With PBE, we obtain for SnBaSiS4 in Ama2, #40 a cell volume (Z = 4) of 773.1 Å³ and a volume per atom of 27.61 Å³.
With r2SCAN, we obtain for In3Ga3Sb4As2 in P3m1 a cell volume (Z = 1) of 358.4 Å³.